Computed values

- TiSn2GeO6 (No. 160): r²SCAN net moment 0.00 μB/formula unit
- V3O4F2 (No. 4): r2SCAN+U total spin moment per formula unit 5.00 μB
- GaAlO3 (R3m): r²SCAN total magnetic moment 0.00 μB per formula unit
- NiFe2Al2Te3 (P-3m1): r²SCAN net moment 0.00 μB/formula unit
- BaHgGe2O6 (No. 4): r²SCAN magnetic moment 0.00 μB/formula unit
- CoSbSe (P2/m): r²SCAN magnetic moment 0.20 μB per formula unit
- Be3SiAs2Te2 (No. 122): r2SCAN+rVV10 net moment per formula unit 0.00 μB
- FeCo2Pd (No. 99): GGA-PBE (remark: another spin order may be lower) net moment per formula unit 6.63 μB
- La3Nb2Ge2 (P4/nmm): r²SCAN (remark: the magnetic order is undecided) magnetic moment 1.27 μB per formula unit
- LuRu3Si2 (No. 191): r²SCAN (remark: the magnetic order is undecided) magnetic moment per formula unit 0.94 μB
- MnMoN2 (P63/mmc): AM05 (remark: not the ground state) net moment 3.07 μB per formula unit
- CdNi7C32O32 (No. 146): r2SCAN+rVV10 total spin moment per formula unit 0.00 μB
- antiperovskite Mn3PtN (Pm-3m): r²SCAN total spin moment 0.00 μB per formula unit
- hausmannite (manganese(II,III) oxide): r2SCAN+rVV10 (remark: in its own antiferromagnetic order) net magnetic moment 0.00 μB per formula unit
- Rb3Mg2F7 (No. 139): PBE0 total magnetic moment per formula unit 0.00 μB
- PdCu8Sn3 (Cmcm): r²SCAN magnetic moment per formula unit 0.00 μB
- BaCdTe2 (No. 14): HSE net magnetic moment per formula unit 0.00 μB
- Mn2RhTe6 (No. 162): r2SCAN+rVV10 total magnetic moment per formula unit 0.00 μB
- ThCuBe (No. 194): r²SCAN magnetic moment 0.00 μB per formula unit
- Sc2GeSe5 (P1): r2SCAN+rVV10 magnetic moment 0.00 μB per formula unit
- Ru4GeSi (No. 187): GGA-PBEsol (remark: another spin order may be lower) net magnetic moment per formula unit 1.53 μB
- ThMg7B16 (No. 191): r²SCAN net moment 0.00 μB per formula unit
- FrEu2Cr2F11 (No. 139): r2SCAN+U net moment 7.66 μB per formula unit
- CeRhCd2In3 (P-4m2): DFT-LDA (remark: another spin order may be lower) total magnetic moment 0.67 μB per formula unit
- Zr2Ti2VMn5Ni2 (No. 8): r²SCAN magnetic moment 9.29 μB/formula unit
- PrIr4B4 (P42/n): r²SCAN (remark: 4f moments left out) total spin moment per formula unit 0.00 μB
- CoRuO3 (No. 161): r2SCAN+U magnetic moment per formula unit 1.0 μB
- CuIn2TiO6 (No. 51): r2SCAN+U net magnetic moment 0.00 μB/formula unit
- Sc3SbP (No. 59): r²SCAN total spin moment per formula unit 0.00 μB
- BaCuAs2O7 (No. 14): r2SCAN+U net moment 0.00 μB per formula unit
- TlSb2O3I (R3): r2SCAN+rVV10 net moment 0.00 μB per formula unit
- La2NiVO6 (P4/mmm): GGA-PBE (remark: doubtful; another spin order may be lower) net magnetic moment 2.21 μB/formula unit